tetragonal thallium monosulfide(100) surface (space group I4/mcm, tetragonal), 7.7 Å film | HSE06 hybrid DFT | surface electron affinity (EA) 4.17 eV
C<sub>2</sub>H<sub>3</sub>CuN<sub>4</sub>S(100) surface (space group P2<sub>1</sub>/c, monoclinic), H (out of CH) termination above C (out of CH) and 2 H, from the bulk band edges | r²SCAN+rVV10 | surface electron affinity (EA) 1.21 eV
BaAlSiH (space group P3m1), (11-20) surface, ending in BaAlSiH over BaAlSiH, from the bulk band edges | r2SCAN meta-GGA | surface electron affinity (EA) 2.89 eV
Co<sub>2</sub>(TeO<sub>3</sub>)F<sub>2</sub>(010) surface (space group Pnma, orthorhombic), half a plane of TeO termination above O, from the bulk band edges | HSE06 hybrid DFT | surface electron affinity (EA) 1.86 eV
calcium hexafluorotitanate(110) surface (space group Fm-3m, cubic), 11.6 Å film | BEEF-vdW | surface electron affinity (EA) 5.27 eV
tavorite iron fluorosulfate(11-1) surface (space group C2/c, monoclinic), O termination above S, O and 2 O, from the bulk band edges | HSE06 hybrid DFT | surface electron affinity (EA) 7.35 eV
Ge7Si9 (space group P1), (1-20) surface, ending in Ge4Si4 over Ge3Si5, from the bulk band edges | HSE06 hybrid DFT | surface electron affinity (EA) 3.97 eV
calcite-type manganese(II) carbonate(10-11) surface, half a plane of MnO<sub>2</sub> termination above CO, from the bulk band edges | HSE06 hybrid DFT | surface electron affinity (EA) 1.32 eV
ordered GaP<sub>0.75</sub>Sb<sub>0.25</sub>(010) surface (space group Cm, monoclinic), 7.9 Å film | vdW-DF3-opt1 | surface electron affinity (EA) 4.22 eV
WO(P<sub>2</sub>O<sub>7</sub>) (space group C2/m, monoclinic), (201) slab, O termination above 2 O, P (out of OP), half a plane of W, O (out of OP), 2 O and O, from the bulk band edges | r²SCAN+rVV10 | surface electron affinity (EA) 5.35 eV
MgB7 (space group Imma), (110) surface, ending in 2 B over B, from the bulk band edges | r2SCAN meta-GGA | surface electron affinity (EA) 3.91 eV
TeAsI (space group P21/m), sheet, 1 layer | rMS-RPBEl | surface electron affinity (EA) 4.09 eV
lanthanum diselenide(001) surface (space group P2<sub>1</sub>/c, monoclinic), LaSe<sub>2</sub> termination above LaSe<sub>2</sub>, LaSe<sub>2</sub>, LaSe<sub>2</sub> and LaSe, from the bulk band edges | HSE06 hybrid DFT | surface electron affinity (EA) 3.81 eV
KTiCl<sub>3</sub>(01-1) surface (space group P1, triclinic), K<sub>2</sub>Cl<sub>3</sub> termination above K, from the bulk band edges | r²SCAN+U+rVV10 | surface electron affinity (EA) 1.84 eV
lead diselenide(110) surface (space group C2/m, monoclinic), Se termination above Pb, from the bulk band edges | HSE06 hybrid DFT | surface electron affinity (EA) 4.45 eV
Be<sub>2</sub>Si<sub>2</sub>As<sub>3</sub>P(110) surface (space group C2, monoclinic), half a plane of As termination above Be, As and Si, from the bulk band edges | HSE06 hybrid DFT | surface electron affinity (EA) 3.45 eV